1. MgIn6Br8 (R-3): r²SCAN+rVV10 cell volume (hexagonal axes) 1479 Å³, number of atoms in the cell 45, volume per atom 32.86 Å³
2. chalcopyrite BeGeP2: r²SCAN+rVV10 cell volume 277.6 Å³, number of formula units Z 4
3. AgCdBS3 (Cc): r²SCAN+rVV10 cell volume 466.1 Å³, number of atoms in the cell 24
4. Ga2InN3 (Immm): PET-MAD-S 1.6 (machine-learned potential) cell volume 125.9 Å³, number of formula units Z 2, volume per atom 10.49 Å³
5. TaSiC2 (R3m): PET-OMat-S (machine-learned potential) cell volume (hexagonal axes) 148.9 Å³, number of atoms in the cell 12
6. CsSn4As3 (P4/mmm): GGA-PBEsol cell volume (Z = 1) 257.2 Å³
7. Pt4S3Se3Te2 (Pm): PBE+D3(BJ) cell volume (12 atoms) 246.9 Å³
8. Ti3Nb intermetallic (Pm-3m): GGA-PBE cell volume (Z = 1) 70.40 Å³